Compound, Symmetry, Case, Functional, Remark, Result, experimental value
K2PtI6, P4/mnc, -, r2SCAN shifted to the HSE06 gap + SOC, -, computed absorption onset relative to the band gap 0.17 eV; absorption threshold for vertical transitions at α = 10 μm⁻¹ 1.74 eV; direct absorption coefficient at 589 nm 30 per μm; ideal solar cell efficiency for a 0.5 μm thick absorber with direct absorption only 27.9 %, -
Zr2Nb3Ru, P6_3/mmc, -, DFT (r2SCAN), -, interband part of Im ε(ω) at a photon energy of 0.5 eV 82; interband part of Im ε(ω) at a photon energy of 0.75 eV 66; interband part of Im ε(ω) at a photon energy of 1 eV 61; interband part of Im ε(ω) at a photon energy of 1.25 eV 52; interband part of Im ε(ω) at a photon energy of 1.5 eV 43; interband part of Im ε(ω) at a photon energy of 2 eV 28, -
Hf3Zr/ZrO2 interface, -, -, DFT (r2SCAN), a learned potential made the glass; this method failed a lab check: effective work function on HfO₂, gate electrode EWF 3.704 eV, -
KVCl6, C2/c, -, r2SCAN+rVV10, -, mean refractive index change per unit pressure 128.94 10⁻³ per GPa; highest photoelastic stress coefficient 159.66 per TPa; maximum acousto-optic figure of merit M_2 for longitudinal waves 936.12 10⁻¹⁵ s³/kg; Brillouin figure (n⁷p²/ρv)_max 9680 10⁻⁹ m² s/kg, -
CePaN2Se, I4mm, -, DFT (r2SCAN), -, E_coh 6.51 eV atom⁻¹; mass per unit volume 8.42 g/cc; formation energy E_f calculated with spin–orbit coupling (SOC) -2.034 eV atom⁻¹, -
NiCr2O4, Ima2, -, r2SCAN+U, -, elastic modulus c11 352 GPa; elastic modulus c12 171 GPa; elastic modulus c13 133 GPa; elastic modulus c22 227 GPa; elastic modulus c23 139 GPa; elastic modulus c33 298 GPa, -
Bi2Te3O10, C2/c, -, DSH, -, computed E_g^dir 5.091 eV, -
FrRbAg2Te2, P-3m1, -, r2SCAN+rVV10, -, electron occupation of the 4p subshell per rubidium atom 6.0; occupied Rb 4p band centre relative to the VBM -11.51 eV; electron occupation of the 4d subshell per silver atom 9.9; occupied Ag 4d band centre relative to the VBM -4.23 eV; electron occupation of the 5s subshell per tellurium atom 1.8; occupied Te 5s band centre relative to the VBM -10.86 eV, -
Bi2Te3, C2/m, -, r2SCAN+rVV10 shifted to the HSE06 gap, -, index of refraction at 589 nm along a principal axis tilted 32° from a 3.24; refractive index n_b at 589 nm 6.59; RI at 589 nm (37° from the c axis) 6.62, "Bi2Te3 (phase not stated): refractive index 9.2 (single crystal, in the basal plane, over 8-14 um wavelength)"
Li5Ca7Sn11, Cmcm, -, DFT (r2SCAN), -, electron occupation of the 5s subshell per tin atom 1.6; Sn 5s-band center vs. E_F (occupied states) -6.99 eV; electron occupation of the 5p subshell per tin atom 3.4; Sn 5p-band center vs. E_F (occupied states) -1.75 eV, -
FeAgZn6, P4/mmm, -, DFT (r2SCAN), "metallic, and in good metals electrons carry most of the heat", K/G 2.85; longitudinal sound velocity v_L 4.39 km s⁻¹; transverse elastic wave velocity v_t 2.15 km s⁻¹; mean sound velocity v_m 2.41 km s⁻¹; Debye characteristic temperature 298 K; lower limit of lattice thermal conductivity 0.83 W/mK, -
Zn2MnWN4, I-42m, -, DFT (r2SCAN), -, K/G 2.55; longitudinal sound velocity v_L 5.72 km s⁻¹; transverse elastic wave velocity v_t 2.90 km s⁻¹; mean sound velocity v_m 3.26 km s⁻¹; Debye characteristic temperature 419 K; lower limit of lattice thermal conductivity 1.2 W/mK, -
Mg8SSe7, P3m1, -1.5% (0001) biaxial strain, vdW-DF-C09, -, average electron effective mass 0.20 m_0, -
Rb4Y3PuO8, R-3m, -, DFT (r2SCAN), -, convex hull distance ΔE_hull 11 meV/atom; E_coh 5.46 eV atom⁻¹; mass per unit volume 5.84 g/cc; formation energy E_f calculated with spin–orbit coupling (SOC) -2.877 eV atom⁻¹, -
Rh4Cu3Sb, I4/mmm, -, DFT (r2SCAN), -, bulk modulus 207 GPa, -
K4B10O15(OH)4, C2/c, "Cl at the O position (Cl_O), 8f lattice site located at 0.02, 0.21, 0.63", r2SCAN with HSE06 band edges, -, ε(1-/1+) − E_v 4.80 eV; E_c − ε(1-/1+) 2.21 eV, -
Ba2Ti2O5, Pmmm, -, mBEEF, -, magnetization M 0.07 Bohr magnetons per atom, -
"In0.1875Ga0.8125As0.375Sb0.625/InAs heterojunction, pseudomorphic on GaSb(001)", -, -, HSE06 + SOC, -, conduction band offset of InAs with respect to In0.1875Ga0.8125As0.375Sb0.625 -0.470 eV; valence band offset of In0.1875Ga0.8125As0.375Sb0.625 with respect to InAs 0.460 eV; computed bandgap of In0.1875Ga0.8125As0.375Sb0.625 0.272 eV; computed bandgap of InAs 0.263 eV, -
MgZnTe2, Pmn2_1, calculated at 300 K, r2SCAN+rVV10, -, percentage ratio of third-order to harmonic forces under classical thermal sampling 23; 4ph percentage of the scattering rate of heat-carrying modes 19; percentage contribution of tunneling to thermal conductivity 1, -
CaTiO3, P2_1/c, -, DFT (r2SCAN), -, rms atomic displacement of calcium per Cartesian direction at 0 K 0.049 Å; rms atomic displacement of titanium per Cartesian direction at 0 K 0.039 Å; rms atomic displacement of oxygen per Cartesian direction at 0 K 0.058 Å, -
cubic NdB6(111) on orthorhombic Si2N2O(010), -, -, r2SCAN+rVV10, -, shortest interatomic distance across the interface 1.58 Å; interface dipole potential step ΔV -1.44 eV, -
Ti5InGaC3, R3m, -, DFT (PBEsol), -, modulus of rigidity 120 GPa; Young's modulus of elasticity 288 GPa, -
HfSiO4, I41/amd, Hf on Si's site, DD-RSH-CAM, -, ε(2-/0) − E_v 7.76 eV; E_c − ε(2-/0) 1.19 eV; ε(4-/2-) − E_v 8.32 eV; E_c − ε(4-/2-) 0.63 eV, -
glassy Ni0.61Ir0.34Ca0.05, -, -, DFT (r2SCAN), a learned potential made the glass, mass density ρ_m 13.223 g/cc; energy of formation from the elements 0.129 eV atom⁻¹, -